Simulation summary

formula	symmetry	method	result
C₁₃H₁₄N₂O₂S	P2₁	r2SCAN+rVV10	DOS effective mass md* of the conduction band 2.1 m_e; effective conduction band density of states (300 K) 7.7e+19 per cm³; ΔE to next CB 0.05 eV; mh* 13 m_e; hole density-of-states effective mass 7.6 m_e; effective density of states in the valence band at 300 K 5.3e+20 per cm³
Li3Ce2USe6	C2/m	r2SCAN	DOS effective mass md* of the conduction band 0.79 m_e; effective conduction band density of states (300 K) 1.8e+19 per cm³; energy of the next same-spin conduction band above the lowest conduction band 0.22 eV; E_CBM(opposite spin) − E_CBM 0.32 eV; mh* 8.5 m_e; hole density-of-states effective mass 8.9 m_e
Na₂MgZrSe₄	P2/m	r2SCAN	DOS effective mass md* of the conduction band 1.1 m_e; effective conduction band density of states (300 K) 2.9e+19 per cm³; ΔE to next CB 1.15 eV; mh* 0.85 m_e; hole density-of-states effective mass 2.1 m_e; effective density of states in the valence band at 300 K 7.6e+19 per cm³
Bi₃MoO₇	C2	r2SCAN+U	DOS effective mass md* of the conduction band 6.5 m_e; effective conduction band density of states (300 K) 4.2e+20 per cm³; energy of the next same-spin conduction band above the lowest conduction band 0.03 eV; mh* 4.1 m_e; hole density-of-states effective mass 3.6 m_e; effective density of states in the valence band at 300 K 1.7e+20 per cm³
CaGeWO₆	P-31c	r2SCAN	DOS effective mass md* of the conduction band 2.3 m_e; effective conduction band density of states (300 K) 9e+19 per cm³; ΔE to next CB 0.00 eV; mh* 4.8 m_e; hole density-of-states effective mass 13 m_e; effective density of states in the valence band at 300 K 1.2e+21 per cm³
Ruddlesden-Popper Sr2TiO4	I4/mmm	r2SCAN	DOS effective mass md* of the conduction band 2.0 m_e; effective conduction band density of states (300 K) 6.8e+19 per cm³; ΔE to next CB 0.76 eV; mh* 1.7 m_e; hole density-of-states effective mass 3.6 m_e; effective density of states in the valence band at 300 K 1.7e+20 per cm³
CsRbIrF₆	P312	r2SCAN	DOS effective mass md* of the conduction band 9.0 m_e; effective conduction band density of states (300 K) 6.8e+20 per cm³; energy of the next same-spin conduction band above the lowest conduction band 2.89 eV; E_CBM(opposite spin) − E_CBM 2.73 eV; hole density-of-states effective mass 24 m_e; effective density of states in the valence band at 300 K 3e+21 per cm³
KCrMo₂O₈	P-3m1	r2SCAN+U	DOS effective mass md* of the conduction band 3.4 m_e; effective conduction band density of states (300 K) 1.6e+20 per cm³; energy of the next same-spin conduction band above the lowest conduction band 0.01 eV; mh* 5.0 m_e; hole density-of-states effective mass 10 m_e; effective density of states in the valence band at 300 K 8.3e+20 per cm³
RaSnO₃	Pm-3m	r2SCAN	DOS effective mass md* of the conduction band 0.16 m_e; effective conduction band density of states (300 K) 1.6e+18 per cm³; ΔE to next CB 4.96 eV; mh* 2.1 m_e; hole density-of-states effective mass 9.2 m_e; effective density of states in the valence band at 300 K 6.9e+20 per cm³
C7H9N2O4P	P-1	r2SCAN+rVV10	DOS effective mass md* of the conduction band 5.4 m_e; effective conduction band density of states (300 K) 3.2e+20 per cm³; ΔE to next CB 0.11 eV; mh* 6.2 m_e; hole density-of-states effective mass 6.3 m_e; effective density of states in the valence band at 300 K 3.9e+20 per cm³
Fr₂NaEuCl₆	Fm-3m	r2SCAN+rVV10	DOS effective mass md* of the conduction band 3.4 m_e; effective conduction band density of states (300 K) 1.6e+20 per cm³; E_CBM(opposite spin) − E_CBM 4.04 eV; mh* 3.6 m_e; hole density-of-states effective mass 4.3 m_e; effective density of states in the valence band at 300 K 2.2e+20 per cm³
Li₂EuSiO₄	I-42m	r2SCAN	DOS effective mass md* of the conduction band 0.32 m_e; effective conduction band density of states (300 K) 4.6e+18 per cm³; energy of the next same-spin conduction band above the lowest conduction band 0.37 eV; E_CBM(opposite spin) − E_CBM 0.19 eV; E(VB) − E(VB−1) in the spin channel of the valence-band maximum 0.00 eV
Na₂Li₈U₁₁W₂O₄₄	P-1	r2SCAN	DOS effective mass md* of the conduction band 20 m_e; effective conduction band density of states (300 K) 2.2e+21 per cm³; ΔE to next CB 0.13 eV; mh* 7.4 m_e; hole density-of-states effective mass 5.4 m_e; effective density of states in the valence band at 300 K 3.2e+20 per cm³
NaMgSbCl₆	P-31c	r2SCAN+rVV10	DOS effective mass md* of the conduction band 2.0 m_e; effective conduction band density of states (300 K) 7.2e+19 per cm³; ΔE to next CB 0.00 eV; mh* 7.5 m_e; hole density-of-states effective mass 17 m_e; effective density of states in the valence band at 300 K 1.8e+21 per cm³
K4Pb3O8	R-3m	r2SCAN	DOS effective mass md* of the conduction band 0.41 m_e; effective conduction band density of states (300 K) 6.6e+18 per cm³; ΔE to next CB 2.18 eV; mh* 5.4 m_e; hole density-of-states effective mass 13 m_e; effective density of states in the valence band at 300 K 1.2e+21 per cm³
ScCrAsO₆	P4₂nm	r2SCAN+U	DOS effective mass md* of the conduction band 7.6 m_e; effective conduction band density of states (300 K) 5.2e+20 per cm³; energy of the next same-spin conduction band above the lowest conduction band 0.00 eV; E_CBM(opposite spin) − E_CBM 1.91 eV; mh* 2.8 m_e; hole density-of-states effective mass 1.9 m_e